Simulation summary

According to r2SCAN+rVV10, glassy B<sub>67</sub>H<sub>24</sub>N<sub>9</sub> (1.426 g/cm3) (remark: a learned potential made the glass) has a vibrational entropy at 300 K of 0.824 k_B per atom and a zero-point energy of 160 meV/atom.